triclinic Ag3AuF12 (#2) | PBEsol+U | ε(0) 7.3